[r2SCAN+rVV10] Li2TeCl6 (space group P-31m, No. 162): shear modulus G = 10 GPa, E-modulus = 25 GPa
[r2SCAN] trirutile MgBi2O6, -1% biaxial strain in the (001) plane: (001) out-of-plane strain = 0.715 %
[r2SCAN] LiMnTe2 (space group Pnnm, No. 58): magnetization M = 1.0 Bohr magnetons per atom
[MS-PBEl] Rh3Sb (space group I4/mmm): volume = 15 Å^3/atom
[HSE06] Ag2NiF6 (space group P42/mnm): largest sphere-integrated Ni moment magnitude = 1.69 μ_B, largest sphere-integrated Ag moment magnitude = 0.62 μ_B
[r2SCAN] CaYIr (space group C2/m, No. 12): average Bader charge of Ca = 1.29 e, average Bader charge of Y = 1.11 e, average Bader charge of Ir = -2.41 e
[r2SCAN+rVV10] BiSbO3 (space group Pnnm, No. 58): calculated minimum direct energy gap = 3.18 eV, calculated energy gap including spin-orbit interaction = 2.87 eV
[r2SCAN] LaMn6Ge6 (space group Amm2): average Bader volume per La atom = 20.2 Å3, average Bader volume per Mn atom = 12.8 Å3, average Bader volume per Ge atom = 19.8 Å3
[r2SCAN+rVV10] C11H12N2O2 (space group P-1, No. 2): ΔE_hull = 145 meV atom⁻¹, cohesive energy = 4.97 eV per atom, ρ_calc = 1.46 g cm⁻³
[r2SCAN+rVV10 with HSE06 band edges] P6322 Ni3N(0001) on Pnma Sb2Se3(100) (remark: this method failed a lab check: a barrier's change between two metals on one substrate): ΦBn = 1.00 eV, ΦBp = 0.34 eV
[r2SCAN+rVV10] NaAuPo (space group Pnma, No. 62): E_form = -0.4 eV per atom
[r2SCAN] HfCo2Cu (space group P4/mmm): E_form = -0.1 eV per atom